Computed values

PBE predicts that InAlPSb in Pmm2 has a unit cell volume of 111.2 Å³ and a number of formula units Z of 1.
PET-MAD-S 1.6 (machine-learned potential) predicts that ordered Sc$_{0.6}$In$_{0.4}$N in Immm, orthorhombic has a unit cell volume of 235.9 Å³ and a number of atoms in the cell of 20.